Calculated properties

formula; space group; case; functional; result
ordered ZrSn0.125Si0.875; P-1, No. 2; -; r²SCAN, quasi-harmonic to first order; "r2SCAN-calculated average linear thermal expansivity at T = 300 K 7.9 ×10⁻⁶ K⁻¹; r2SCAN average linear TEC in the range 300–1000 K 8.57 ×10⁻⁶ K⁻¹; r2SCAN-calculated mean Grüneisen constant at 300 K 1.61; isochoric temperature derivative of pressure at 300 K from r2SCAN 3.26 MPa/K"
alpha-quartz SiO2; -; C substitutional on O adjacent to a P substitutional on Si; r2SCAN; charge-state transition level (+/0) referenced to the VBM 2.37 eV
ZrHSeBr; R3m, No. 160; -; r²SCAN+rVV10; "valence-band hole effective mass within the ab plane 0.59 m_e; hole effective mass along the c axis 2.5 m_e"
PtPdK4As2; C2/m, No. 12; -; HSE06; calculated band gap 0.00 eV